First-principles data

compound & symmetry & functional & volume of the unit cell (64 atoms) [Å³] \\
\hline
C$_{12}$O$_{12}$Ru$_4$S$_4$ & I$\bar{4}$3m & rVV10 & 1022 \\